First-principles data

DFT (r2SCAN) run on Sc2RhPt (space group No. 123) finished: Sc 3d partial density of states at the Fermi level per eV per Sc atom = 0.37, Rh 4d partial density of states at the Fermi level per eV per Rh atom = 0.42, Pt 5d partial density of states at the Fermi level per eV per Pt atom = 0.24
DFT (r2SCAN) run on HfNiIrGa (space group No. 119) finished: Hf 5d partial density of states at the Fermi level per eV per Hf atom = 0.28, Ni 3d partial density of states at the Fermi level per eV per Ni atom = 0.51, Ir 5d partial density of states at the Fermi level per eV per Ir atom = 0.23, Ga 4s partial density of states at the Fermi level per eV per Ga atom = 0.010, Ga 4p partial density of states at the Fermi level per eV per Ga atom = 0.16